First-principles data

ScAs (100) on a hexagonal NbN (10-10) substrate was studied in r2SCAN+rVV10, where its work of separation equals 1.02 J m⁻², its shortest film–substrate distance equals 1.94 Å and its ΔΦ (film relative to the substrate) equals -1.27 eV.
Within PET-MAD-S 1.6 (machine-learned potential), CaInLa2N (P4/mmm) is found to have a max. Γ phonon freq. (computed cell) of 354.5 1/cm.
C14H26N4 (P-1) was studied in r2SCAN+rVV10, where its elastic modulus c11 equals 14.9 GPa, its elastic modulus c12 equals 5.5 GPa, its elastic modulus c13 equals 10.4 GPa, its elastic modulus c22 equals 23.3 GPa, its elastic modulus c23 equals 5.7 GPa and its elastic modulus c33 equals 24.9 GPa.
Hf6Zr2N (Fm-3m) was studied in r²SCAN, where its V/N equals 20 Å³/atom.
Within PET-OMat-S (machine-learned potential), GePt2 (P6_3/mmc) is found to have a formation energy from the elements of -0.2 eV atom⁻¹.
Within r²SCAN, FeB-type BMn is found to have a B quadrupolar coupling constant CQ (absolute value) of 0.149 MHz and a max. NQR freq. (B) of 0.085 MHz.
Within r2SCAN+rVV10 with HSE06 band edges, Y2BiO2 (001) on Cu2ZnSnSe4 (100) (remark: this method failed a lab check: a barrier's change between two metals on one substrate) is found to have a barrier height ΦBn of 0.470 eV and a barrier height ΦBp of 0.293 eV.
HoNiGa (Pnma) was studied in r²SCAN, where its principal EFG component Vzz at the Ni site equals 4.33 ×10²¹ V/m², its quadrupole asymmetry parameter for nickel equals 0.43, its Ni quadrupolar coupling constant CQ (absolute value) equals 17.0 MHz, its max. NQR freq. (Ni) equals 8.73 MHz, its principal EFG component Vzz at the Ga site equals 5.78 ×10²¹ V/m² and its quadrupole asymmetry parameter for gallium equals 0.06.
Within BEEF-vdW, gamma-CuI (F-43m) is found to have a longitudinal velocity of sound of 3.05 km s⁻¹, a transverse sound speed cT of 1.57 km s⁻¹ and a Debye temperature of 167 K. Measurements on it find a longitudinal speed of sound of 2.797 km/s (zincblende, single crystal, 300 K, Hill average of single-crystal constants, ultrasonic pulse) and a Debye temperature of 181 K (zincblende).
F2O3Sr2Ti (P4/nmm) was studied in r²SCAN, where its K0 equals 100 GPa.
Ca2O6TiW (P2_1/c) was studied in r2SCAN+U, where its ρ equals 5.83 g cm⁻³ and its ΔE vs. competing phases equals 51 meV atom⁻¹.
the Mg2S2SeZn (010) surface (Cmc2_1) (Mg2S2SeZn-terminated, with Mg2S2SeZn beneath) was studied in r²SCAN, where its surface energy equals 0.6 J m⁻².
Within HSE06, cubic F3Sc (uniaxial [110] strain of -3%) is found to have a calculated VBM–CBM gap of 8.8 eV.
Within r2SCAN+rVV10, K2Pb2SeTe2 (C2/m) is found to have an average electron effective mass of 0.47 m_0.
CdF6Rb2Zn (Fm-3m) was studied in r²SCAN (remark: doubtful), where its hole effective mass (harmonic mean over directions) equals 1.093 m_0.
Within PBEsol, NbO3Rb (R3m) (cell parameters taken from KNbO3) is found to have a min. optical phonon freq. at Γ (imag. as negative) of 165.7 1/cm, a mean electronic dielectric constant ε∞ of 5.758, an isotropically averaged refractive index n(λ → ∞) of 2.400 and a birefringence (ne − no) of -0.086.